Simulation summary

Compound, Space group, Case, Method, Gap of the paramagnet by DMFT [eV], Paramagnet's largest lasting local moment along one axis by DMFT [μB], Largest instantaneous local moment along one axis by DMFT [μB]
orthorhombic sodium magnesium molybdenum oxide Na2MgMoO4, "Pmn2_1, no. 31", "double counting: following, bands: pbesol, kelvin: 600", "PBEsol+DMFT at 600 K, paramagnetic", 1.4, 1.81, 2.16